* tetragonal MnPt5Si (No. 123): r²SCAN + spin-orbit coupling magnetocrystalline anisotropy constant -4.92 MJ/m³, MCA energy -3.3 meV per magnetic atom, spin contribution to the magnetization 0.48 T
* rhombohedral Ti2Cr3Mn (No. 166): r²SCAN + spin-orbit coupling magnetocrystalline anisotropy constant -0.022 MJ/m³, MCA energy -0.011 meV per magnetic atom
* cubic TaFeRuZn (No. 216): r²SCAN + spin-orbit coupling magnetocrystalline anisotropy constant 4.32 MJ/m³, MCA energy 1.5 meV per magnetic atom
* Ni12Ga3Ge (P4/mmm): r²SCAN + spin-orbit coupling magnetocrystalline anisotropy constant 0.0080 MJ/m³, MCA energy 0.0007 meV per magnetic atom, spin contribution to the magnetization 0.22 T
* trigonal Cd2MnBr6 (No. 162): r²SCAN + spin-orbit coupling magnetocrystalline anisotropy constant 0.0077 MJ/m³, MCA energy 0.012 meV per magnetic atom
* Mn2Ni9Ir (P4/mmm): r²SCAN + spin-orbit coupling magnetocrystalline anisotropy constant 1.99 MJ/m³, MCA energy 0.15 meV per magnetic atom, magnetic hardness parameter 1.22, upper limit of the energy product 336 kJ/m³, spin contribution to the magnetization 1.30 T
* Fe4CoIr5 (Pmmm): r²SCAN + spin-orbit coupling magnetocrystalline anisotropy constant 10.9 MJ/m³, MCA energy 1.8 meV per magnetic atom
* orthorhombic MnOF (No. 74): r²SCAN + spin-orbit coupling magnetocrystalline anisotropy constant 2.47 MJ/m³, MCA energy 0.58 meV per magnetic atom
* tetragonal Y2IrO6 (No. 136): r²SCAN + spin-orbit coupling magnetocrystalline anisotropy constant -4.99 MJ/m³, MCA energy -3.8 meV per magnetic atom
* orthorhombic Fe6IrPt5 (No. 71): r²SCAN + spin-orbit coupling magnetocrystalline anisotropy constant 0.28 MJ/m³, MCA energy 0.049 meV per magnetic atom
* monoclinic KCrSnSe4 (No. 6): r²SCAN + spin-orbit coupling magnetocrystalline anisotropy constant 0.053 MJ/m³, MCA energy 0.064 meV per magnetic atom
* orthorhombic Y6CoRh5 (No. 65): r²SCAN + spin-orbit coupling magnetocrystalline anisotropy constant 0.043 MJ/m³, MCA energy 0.064 meV per magnetic atom
* tetragonal MnNi2CuN (No. 123): r²SCAN + spin-orbit coupling magnetocrystalline anisotropy constant -1.24 MJ/m³, MCA energy -0.41 meV per magnetic atom
* monoclinic CoMnSe4 (No. 10): r²SCAN + spin-orbit coupling magnetocrystalline anisotropy constant 0.19 MJ/m³, spin contribution to the magnetization 0.26 T
* monoclinic Fe8Co2Ge (No. 12): r²SCAN + spin-orbit coupling magnetocrystalline anisotropy constant 1.25 MJ/m³, MCA energy 0.10 meV per magnetic atom, magnetic anisotropy field HK 1.4 T, magnetic hardness parameter 0.56, upper limit of the energy product 1002 kJ/m³, spin contribution to the magnetization 2.24 T
* rhombohedral K3Tl3VBr8 (No. 166): r²SCAN + spin-orbit coupling magnetocrystalline anisotropy constant -0.0063 MJ/m³, spin contribution to the magnetization 0.06 T